First-principles data

C28H20Cl6N4 (#2) | r2SCAN+rVV10 | electron effective mass m*: 1.70 m0